Calculated properties

Calculations on NH$_{4}$Cl$_{3}$ [P$\bar{4}$2m] with the Wannier-Mott model (on r2SCAN's masses and permittivity) yield a binding energy of the exciton by the Wannier-Mott model of 0.747 eV and a radius of the exciton by the Wannier-Mott model of 3.1 Å.